First-principles data

crystal  space group  functional  result
VNi2Al5  I4/mmm  r²SCAN  interband imaginary permittivity ε″ at 3 eV 15; interband imaginary permittivity ε″ at 5 eV 13
CuAg2ZnGa  Imm2  r²SCAN  interband imaginary permittivity ε″ at 0.5 eV 54; interband imaginary permittivity ε″ at 0.75 eV 39; interband imaginary permittivity ε″ at 1 eV 27; interband imaginary permittivity ε″ at 1.25 eV 25; interband imaginary permittivity ε″ at 1.5 eV 28; interband imaginary permittivity ε″ at 2 eV 14
CaZr2H7  I4mm  r²SCAN  interband imaginary permittivity ε″ at 3 eV 7.5; interband imaginary permittivity ε″ at 5 eV 4.9
Sc2Al  I4/mmm  r²SCAN  interband imaginary permittivity ε″ at 3 eV 13; interband imaginary permittivity ε″ at 5 eV 4.6